crystal	symmetry	functional	remark	result
ZrSn2N4	R3m	PET-OMAD-S+D3(BJ) (machine-learned potential)	-	volume of the unit cell (hexagonal axes) 549.3 Å³; number of formula units Z 6; volume per atom 13.08 Å³
magnesium orthosilicate	Fd-3m	MACE-MPA-0 (machine-learned potential)	-	volume of the unit cell 546.8 Å³; number of formula units Z 8
TaTi3Si3Ge	Pm	DFT (LDA)	-	unit cell volume (Z = 1) 116.9 Å³
AgBiO2	R-3m	DFT (LDA)	-	unit cell volume (hexagonal axes) 210.4 Å³; number of atoms in the cell 12
Li2InBS4	I-4	hybrid DFT (HSE06)	-	volume of the unit cell (16 atoms) 299.4 Å³
Y2HfTiO7	Cm	DFT (PBE)	-	conventional cell volume (Z = 4) 569.6 Å³
La8GaGe5	I-4	DFT (r2SCAN)	-	unit-cell volume 829.4 Å³; number of formula units Z 2; volume per atom 29.62 Å³
MgCl2·2H2O	C2/m	r²SCAN+rVV10	-	unit cell volume 218.7 Å³; number of atoms in the cell 18
Y2Ni2Zn	Immm	r²SCAN+rVV10	-	volume of the unit cell 180.4 Å³; number of atoms in the cell 10
Nb5Zn	Cmmm	DFT (r2SCAN)	-	cell volume 208.2 Å³; number of formula units Z 2
BeHgZnSe3	Imm2	DFT (PBEsol)	-	unit cell volume 267.5 Å³; number of atoms in the cell 12
IrNiSi	F-43m	DFT (PBEsol)	-	unit cell volume 166.0 Å³; number of atoms in the cell 12; volume per atom 13.83 Å³
Ba4MnO5	Pmmn	DFT (PBE)	-	volume of the unit cell (Z = 2) 388.6 Å³; volume per atom 19.43 Å³
WGeSi	C2/m	SevenNet-l3i5 (machine-learned potential)	-	unit-cell volume 174.2 Å³; number of atoms in the cell 12
Cs2Rb3CuSb2	R-3m	r²SCAN+rVV10	-	cell volume V (hexagonal axes) 964.8 Å³; number of formula units Z 3; volume per atom 40.20 Å³
Tb9Mo4Fe	P63/mmc	DFT (PBE)	-	unit-cell volume (Z = 2) 675.4 Å³
In2SbAs	P-4m2	PBEsol+D3	-	volume of the conventional unit cell 125.0 Å³; number of atoms in the cell 4
CaHgAl4Ge2	R-3m	BEEF-vdW	-	cell volume V (hexagonal axes) 524.2 Å³; number of atoms in the cell 24
chalcopyrite-type zinc germanium phosphide	-	SevenNet-0 (machine-learned potential)	-	unit cell volume (Z = 4) 328.1 Å³
NaAg3Te	P-3	r²SCAN+rVV10	-	unit cell volume 239.6 Å³; number of atoms in the cell 10; volume per atom 23.96 Å³
LiYI4	P2/m	HSE06+D3	-	volume of the conventional unit cell 229.9 Å³; number of formula units Z 1
Al5GaTe6	Cm	rVV10	doubtful: it relaxed to a cell whose proportions differ from the given one's by over 8%	volume of the conventional unit cell 769.6 Å³; number of formula units Z 2; volume per atom 32.07 Å³
L12 Co3Al	-	PET-OMat-S (machine-learned potential)	-	cell volume 45.58 Å³; number of atoms in the cell 4; volume per atom 11.39 Å³
dicobalt silicide	Fm-3m	DFT (LDA)	-	cell volume V (12 atoms) 138.0 Å³